We ran DFT (r2SCAN) on GeNb2O6 (Cc) (at 300 K) and found that its intragranular κ_lat along the a axis (grain size 100 nm) is 2.3 W m⁻¹ K⁻¹, its lattice thermal conductivity along the b axis within a single 100 nm grain is 2.9 W m⁻¹ K⁻¹ and its κL along c in a single 100 nm grain is 3.8 W m⁻¹ K⁻¹.
We ran r2SCAN + SOC on electrons in Th2AlH4 (I4/mcm) (remark: The undoped crystal's own electrons and holes change the coefficient by 10 μV/K or more up to 10²¹ per cm³ at 300 K, up to 10²¹ at 600 K and up to 10²¹ at 900 K, and the second set's often at heavier doping and lower temperature too. Those values, of which some even have their sign reversed, hang on the overlap, and on giving electrons and holes the same relaxation time. r2SCAN can close a real gap. HSE06 gives these bands no gap) and found that its (S²σ/τ)_max at T = 900 K is 0.00059 ×10¹⁰ W/(m K² s).
We ran r2SCAN+rVV10 on Al0.75La0.25O1.5 glass (remark: a learned potential made the glass) and found that its optical dielectric constant is 3.21 and its static relative permittivity is 13.2.
We ran DFT (r2SCAN) on Si substituting for Ag in chalcopyrite AgInSe2 (I-42d) (1 in 10) and found that its lattice constant a is 6.214 angstrom, its lattice parameter c is 11.72 angstrom, its average bond length at the dopant site (4 nearest neighbors) is 2.653 angstrom and its lattice volume change on a per-atom basis is 0.782 %.
We ran r2SCAN + SOC on electrons as charge carriers in CuRb2S4V (Fddd) (remark: The undoped crystal's own electrons and holes change the coefficient by 10 μV/K or more up to 10¹⁸ per cm³ at 900 K, and the second set's often at heavier doping and lower temperature too. Those values hang on the gap, and on giving electrons and holes the same relaxation time. r2SCAN usually makes a gap too narrow) and found that its (S²σ/τ)_max at T = 300 K is 9.4 ×10¹⁰ W/(m K² s), its (S²σ/τ)_max at T = 600 K is 16 ×10¹⁰ W/(m K² s) and its (S²σ/τ)_max at T = 900 K is 17 ×10¹⁰ W/(m K² s).
We ran r2SCAN+U on Cl6PuTl2 (P2_1/c) and found that its cell volume per atom is 32.4 Å³/atom.
We ran r2SCAN+U on Fe2NiO8P2 (P2_1/c) (at 300 K) and found that its intragranular κ_lat along the a axis (grain size 100 nm) is 3.8 W m⁻¹ K⁻¹, its lattice thermal conductivity along the b axis within a single 100 nm grain is 5.3 W m⁻¹ K⁻¹ and its κL along c in a single 100 nm grain is 3.7 W m⁻¹ K⁻¹.
When Ir6MnNi (P4/mmm) is calculated with DFT (r2SCAN), the N_3d(EF) of Mn in states/(eV·Mn atom) is 0.57, the N_3d(EF) of Ni in states/(eV·Ni atom) is 0.61 and the N_5d(EF) of Ir in states/(eV·Ir atom) is 0.88.